DFT results

Q: What does r2SCAN+rVV10 shifted to the HSE06 gap give for SrV2O2F8 (C2/m)?
A: The n (λ = 589 nm, E nearly ⊥ bc) is 1.60, the index of refraction for b-polarized light (589 nm) is 1.62 and the refractive index (589 nm, 3° from c) is 1.80.

Q: What does r²SCAN give for TaPtGa (F-43m) (T = 600 K)?
A: The phonon frequency at 50% of cumulative κ_lat (grain size 100 nm) is 88 1/cm and the phonon frequency at 90% of cumulative κ_lat (grain size 100 nm) is 150 1/cm.

Task: estimate the r2SCAN with HSE06 band edges result for the point defect La_Ca in Ca2BiVO6 (Cmc21).
Answer: 0–0 transition energy for hole capture starting from charge state 0 3.11 eV, lattice relaxation energy for hole capture by the 0 charge state 1.06 eV, ⟨ħω⟩ (h⁺ capture, initial q = 0) 76 meV, lower-bound estimate of the Huang–Rhys parameter S for hole trapping in charge state 0 13.9, classical NMP hole-capture barrier (initial charge state 0) 0.99 eV and luminescence band maximum for radiative capture of a hole by the defect with charge 0 2.05 eV

Q: What does LDA give for the point defect C_i in BaNiGe (Pnma)?
A: The binding energy (BE) of one additional C atom is -1.73 eV, the V(host + one C atom) − V(host) is 6.7 Å³ and the net cell magnetic moment change ΔM for one added C atom is 0.00 μB.